Formula, Symmetry, Functional, Result
monoclinic SnGeTe2, Cm, DFT-PBE, cell volume 244.7 Å³; number of formula units Z 2
Mn3Ga2Al10, Cm, DFT-PBE, cell volume (Z = 2) 437.4 Å³